Simulation summary

When Zr-site Sc in 1T-ZrSe2 (optimal growth conditions for forming the defect) is calculated with r²SCAN+rVV10 with HSE06 band edges, the E_f(q = 0, EF = E_VBM) is 0.72 eV and the E_f(q = -1, EF = E_VBM) is 0.72 eV.

We ran r2SCAN on Ba2PtAg3Sn4 (P-4m2) and found that its absorptive part of the interband relative permittivity at 3 eV is 9.0 and its absorptive part of the interband relative permittivity at 5 eV is 6.2.

When LiMg3SnB4H (P3m1) is calculated with r2SCAN, the net magnetization is 0.00 μ_B/atom.

When the Ag2PbO2 (31-2) surface (C2/c) (terminated by half a plane of Ag, with O beneath) is calculated with r2SCAN, the out-of-plane displacement of outer silver atoms (positive away from the slab centre) is -0.64 Å.

When BaMgPF (P4/nmm) (at 600 K) is calculated with r2SCAN, the intragrain lattice thermal conductivity along a for a grain size of 100 nm is 2.8 W/mK, the intragrain lattice thermal conductivity along b for a grain size of 100 nm is 2.8 W/mK and the lattice thermal conductivity along the c axis within a single 100 nm grain is 0.82 W/mK.

When NdAl3(BO3)4 (R32) is calculated with HSE06 (remark: 4f levels left out), the calculated energy gap is 7.16 eV.

We ran r2SCAN on the Ni12Pt3Al (113) surface (P4/mmm) and found that its surface energy per unit area is 2.05 J/m².

When kesterite Cu2ZnGeTe4 is calculated with PET-OMAD-S (machine-learned potential), the formation enthalpy is -0.13 eV/atom.

When CoSi(110) (P2_13) on TiH2(112) (I4/mmm), lattice match 2 is calculated with r²SCAN+rVV10, the ideal work of separation is 2.32 J/m², the shortest distance across the interface is 1.75 Å and the contact potential difference V_CPD is 1.81 eV.

We ran r2SCAN on aluminum dissolved at low concentration in Sr2Bi2Ti2OF2 (I4/mmm) (remark: it replaces O; with a chemical potential of -5.67 eV for the replaced atom) and found that its solution energy relative to the elemental solute is 0.81 eV.

We ran r2SCAN on ZnBeSe2 (Pmn21) (at 300 K) and found that its frequency below which phonons contribute 50% of κL in 100 nm grains is 72 cm-1 and its frequency below which phonons contribute 90% of κL in 100 nm grains is 162 cm-1.

When a S self-interstitial in alpha-HgS (optimal growth conditions for forming the defect) is calculated with r²SCAN+rVV10 with HSE06 band edges (remark: further charges may be stable), the E_f(q = +2, EF = E_VBM) is 0.03 eV, the E_f(q = +1, EF = E_VBM) is 0.79 eV, the E_f(q = 0, EF = E_VBM) is 1.38 eV and the E_f(q = -2, EF = E_VBM) is 6.22 eV.

We ran r2SCAN on ZrAuZn (P6_3/mmc) and found that its average Bader charge of Zr is 1.40 e, its average Bader charge of Au is -1.41 e and its average Bader charge of Zn is 0.01 e.

We ran r2SCAN on LiMgPd2Al2 (P-3m1) and found that its principal component of the electric field gradient at the aluminum site is -1.23 ×10²¹ V/m², its ηQ(Al) is 0.00, its size of the Al NMR quadrupolar coupling CQ is 4.35 MHz and its highest ν_NQR(Al) is 1.31 MHz.

We ran r2SCAN on Sr3Y2UN6 (C2/m) and found that its number of 2p electrons per nitrogen atom in filled states is 4.2 and its mean energy of the filled nitrogen 2p states measured from the valence band edge is -1.22 eV.

When glassy ZrHfSiMgOx (Zr:Hf:Si:Mg = 30:25:25:20) is calculated with r²SCAN+rVV10 (remark: a learned potential made the glass), the mass per unit volume is 5.329 g/cc, the modulus of elasticity is 117.694 GPa, the average cation coordination number is 5.458, the mean nearest-neighbour bond distance is 2.009 Å and the formation energy is -3.373 eV/atom.

When Mg8PdCu2 (Immm) is calculated with r2SCAN, the mean atomic volume is 18.4 A^3/atom.

We ran PBEsol on InGa5As6 (R3) and found that its stiffness matrix element C33 is 143.5 GPa, its stiffness matrix element C44 is 31.34 GPa, its Voigt-Reuss-Hill Poisson ratio ν_VRH is 0.255, its theoretical Vickers hardness (Hv, empirical model) is 5.844 GPa, its polycrystalline longitudinal sound velocity is 4.680 km/s and its shear sound speed (polycrystalline) is 2.683 km/s.

We ran r2SCAN on YHfRhIr (F-43m) and found that its unscreened intraband plasma energy is 5.75 eV, its lowest-energy plasmon is 11.00 eV, its −ε′/ε″ (633 nm) is 0.49, its solar absorptance at zero transmittance is 41 %, its visible light transmittance of a 10 nm film is 44 % and its mean ε2 over 800–2500 nm (interband only, no Drude term) is 30.

We ran r²SCAN+rVV10 and r²SCAN on Cs3Na2SnP3 (Cmce) and found that its electron Fröhlich coupling constant is 1.67, its electron polaron binding energy is 39 meV, its electron polaron effective mass is 0.97 m_0 and its ⟨ħω_LO⟩ is 23 meV.

We ran HSE06 on Tm2GeAt2 (P-3m1) (remark: 4f levels left out) and found that its calculated energy gap is 0.49 eV.

When TaNbB4 (Pmma) (superlattice with a 2 + 2 repeat) is calculated with r²SCAN+rVV10, the mean atomic volume is 9.2 A^3/atom.

When C7H6FN3O4S2 (P1) (+2.4% biaxial strain in (001), no Poisson relaxation) is calculated with HSE06+D3 (remark: doubtful), the CBM effective mass is 7.19 m_0.

We ran r2SCAN on NdMg2Ni9 (R-3m) and found that its worst-axis ρ0λ is 17.3 ×10⁻¹⁶ Ω m² and its transport spin polarisation is 19 %.